Computed values

amorphous Ti50Zr50 was studied in r2SCAN (remark: a learned potential made the glass), where its Kubo-Greenwood resistivity at 300 K equals 162 μΩ cm. Within r2SCAN, amorphous Ca70Zr20Mg10 (remark: a learned potential made the glass; the alloy has partly unmixed) is found to have a Kubo-Greenwood resistivity at 300 K of 115 μΩ cm.